Task: estimate the PBEsol+DMFT result for RuCoCuGa [No. 99].
Answer: electronic specific-heat coefficient γ 22.704 mJ/(mol K²)

Q: What does r²SCAN give for Co2Ni3Rh [C2/m]?
A: The E_above_hull is 40 meV atom⁻¹, the E_coh is 4.79 eV per atom, the density of states at the Fermi level is 0.93 per eV per atom, the bare Sommerfeld coefficient is 13.20 mJ/(mol K²) and the ρ_calc is 9.74 g cm⁻³.

Q: What does r²SCAN give for CaHfPd6 [P4/mmm]?
A: The E_above_hull is 7 meV atom⁻¹, the E_coh is 4.86 eV per atom, the density of states at the Fermi level is 0.41 per eV per atom, the bare Sommerfeld coefficient is 7.68 mJ/(mol K²), the ρ_calc is 10.81 g cm⁻³ and the formation enthalpy with spin-orbit coupling is -0.724 eV per atom.

Q: What does r2SCAN+rVV10 give for GeNb3Te6 [No. 62]?
A: The E_above_hull is 0.0 meV atom⁻¹, the E_coh is 4.49 eV per atom, the density of states at the Fermi level is 0.32 per eV per atom, the bare Sommerfeld coefficient is 7.6 mJ/(mol K²), the ρ_calc is 6.96 g cm⁻³ and the formation enthalpy with spin-orbit coupling is -0.544 eV per atom.

Task: estimate the r²SCAN result for Ca2GaAlO5 [Ima2].
Answer: vibrational entropy at 50 K 6.3 J/(mol K), vibrational entropy at 100 K 30.6 J/(mol K), vibrational entropy at 200 K 97.2 J/(mol K), vibrational entropy at 298 K 157.5 J/(mol K), vibrational entropy at 600 K 291.6 J/(mol K) and vibrational entropy at 1000 K 400.5 J/(mol K)

Q: What does r2SCAN+rVV10 give for Ag5Sc2Cl12 [No. 12]?
A: The E_above_hull is 32 meV atom⁻¹, the E_coh is 3.52 eV per atom, the density of states at the Fermi level is 0.09 per eV per atom, the bare Sommerfeld coefficient is 3.8 mJ/(mol K²) and the ρ_calc is 3.94 g cm⁻³.

Task: estimate the r2SCAN+rVV10 result for Cs2Cu2AuBr6 [C2/m].
Answer: E_above_hull 85 meV atom⁻¹, E_coh 2.98 eV per atom, density of states at the Fermi level 0.20 per eV per atom, bare Sommerfeld coefficient 5.2 mJ/(mol K²), ρ_calc 5.18 g cm⁻³ and formation enthalpy with spin-orbit coupling -0.923 eV per atom

Task: estimate the r²SCAN result for CaNb4O11 [P6322].
Answer: Cv (T = 50 K) 42 J/(mol K), Cv (T = 100 K) 122 J/(mol K), Cv (T = 200 K) 240 J/(mol K), Cv (T = 298 K) 302 J/(mol K), Cv (T = 600 K) 368 J/(mol K) and Cv (T = 1000 K) 387 J/(mol K)

Q: What does PBEsol+DMFT give for AuVS2 [R-3m] (at 5 GPa)?
A: The electronic specific-heat coefficient γ is 6.240 mJ/(mol K²).

Task: estimate the r2SCAN+rVV10 result for RbTlPSe4 [No. 11].
Answer: E_above_hull 97 meV atom⁻¹, E_coh 3.00 eV per atom, density of states at the Fermi level 0.56 per eV per atom, bare Sommerfeld coefficient 9.24 mJ/(mol K²), ρ_calc 5.06 g cm⁻³ and formation enthalpy with spin-orbit coupling -0.476 eV per atom

Task: estimate the PBEsol+DMFT result for Cr3Sn [No. 223].
Answer: electronic specific-heat coefficient γ 13.184 mJ/(mol K²)

Task: estimate the r²SCAN result for thallium indium disulfide (TlInS2) [No. 166].
Answer: Cv (T = 50 K) 42.0 J/(mol K), Cv (T = 100 K) 69.6 J/(mol K), Cv (T = 200 K) 89.6 J/(mol K), Cv (T = 298 K) 94.8 J/(mol K), Cv (T = 600 K) 98.4 J/(mol K) and Cv (T = 1000 K) 99.2 J/(mol K)

Q: What does PBEsol+DMFT give for TiMoCo3Pt3 [No. 115] (-1.5% isotropic strain within the (001) plane)?
A: The electronic specific-heat coefficient γ is 49.712 mJ/(mol K²).

Q: What does PBEsol+DMFT at 600 K with a fixed double counting give for Mg3Co2 [No. 213] (double counting: fixed, bands: pbesol, kelvin: 600)?
A: The DMFT magnetic-ion character of the band-edge states (lesser of the two edge values, 0 if there is no gap or a broad band defines it) is 0.00 % and the electronic heat capacity coefficient by DMFT is 38.0 mJ/(mol K²).

Q: What does r²SCAN give for Mn4CoZnN2 [P-6m2]?
A: The E_above_hull is 115 meV atom⁻¹, the E_coh is 3.89 eV per atom, the density of states at the Fermi level is 0.31 per eV per atom, the bare Sommerfeld coefficient is 5.92 mJ/(mol K²) and the ρ_calc is 6.84 g cm⁻³.

Task: estimate the a learned potential, harmonic, at constant volume, without any electrons' part, on a structure that the potential relaxed and DFT didn't result for Sc3PtCu2 [No. 164].
Answer: MLIP harmonic C_V(298 K) 142.2 J/(mol K)